Calculated properties

## HgInPSe (space group No. 160)
PET-OMAD-S (machine-learned potential) results
stiffness matrix element C44: 19.15 GPa
ν_VRH: 0.324
vL (polycrystal): 3.624 km/s
vt (polycrystal): 1.848 km/s
Debye temperature from elastic wave velocities: 205.9 K

## Zr3In2Ga (space group No. 123)
PET-OMat-S (machine-learned potential) results
stiffness matrix element C44: 72.71 GPa
ν_VRH: 0.295
vL (polycrystal): 4.519 km/s
vt (polycrystal): 2.437 km/s
Debye temperature from elastic wave velocities: 293.2 K

## RuIr2Co2 (space group No. 166)
SevenNet-0 (machine-learned potential) results
stiffness matrix element C44: 40.24 GPa
ν_VRH: 0.396
vL (polycrystal): 4.876 km/s
vt (polycrystal): 2.025 km/s
Debye temperature from elastic wave velocities: 288.2 K

## L12 ZrPt3 (space group No. 221)
GGA-PBEsol results
stiffness matrix element C44: 139.9 GPa
ν_VRH: 0.295
vL (polycrystal): 4.840 km/s
vt (polycrystal): 2.612 km/s
Debye temperature from elastic wave velocities: 345.1 K

## Rb2HgTe (space group Fm-3m)
GGA-PBEsol results
stiffness matrix element C44: 12.46 GPa
ν_VRH: 0.257
vL (polycrystal): 2.245 km/s
vt (polycrystal): 1.284 km/s
Debye temperature from elastic wave velocities: 126.5 K

## Ru2CuAl6 (space group No. 164)
PET-OMAD-S (machine-learned potential) results
stiffness matrix element C44: 39.38 GPa
ν_VRH: 0.325
vL (polycrystal): 5.823 km/s
vt (polycrystal): 2.967 km/s
Debye temperature from elastic wave velocities: 391.5 K

## LaCuSi (space group P63/mmc)
MACE-MPA-0 (machine-learned potential) results
stiffness matrix element C44: 31.79 GPa
ν_VRH: 0.287
vL (polycrystal): 4.245 km/s
vt (polycrystal): 2.322 km/s
Debye temperature from elastic wave velocities: 276.4 K

## LaAu3Al2 (space group No. 191)
PET-MAD-S 1.6 (machine-learned potential) results
stiffness matrix element C44: 52.75 GPa
ν_VRH: 0.320
vL (polycrystal): 3.621 km/s
vt (polycrystal): 1.862 km/s
Debye temperature from elastic wave velocities: 228.8 K

## Sc6TaO12 (space group R-3)
MACE-MPA-0 (machine-learned potential) results
stiffness matrix element C44: 76.48 GPa
ν_VRH: 0.309
vL (polycrystal): 7.312 km/s
vt (polycrystal): 3.846 km/s
Debye temperature from elastic wave velocities: 561.7 K

## Hf5Ru4Co (space group No. 123)
PET-OMat-S (machine-learned potential) results
stiffness matrix element C44: 71.75 GPa
ν_VRH: 0.295
vL (polycrystal): 4.731 km/s
vt (polycrystal): 2.551 km/s
Debye temperature from elastic wave velocities: 331.1 K

## Na2AgCl3 (space group Fmmm)
r²SCAN results
stiffness matrix element C44: 11.12 GPa
ν_VRH: 0.315
vL (polycrystal): 4.053 km/s
vt (polycrystal): 2.108 km/s
Debye temperature from elastic wave velocities: 251.5 K

## ordered In0.4Al0.6P (space group No. 119)
GFN1-xTB (tight binding) results
stiffness matrix element C44: 38.18 GPa
ν_VRH: 0.314
empirically estimated Vickers hardness: 4.512 GPa
vL (polycrystal): 5.774 km/s
vt (polycrystal): 3.007 km/s
Debye temperature from elastic wave velocities: 350.3 K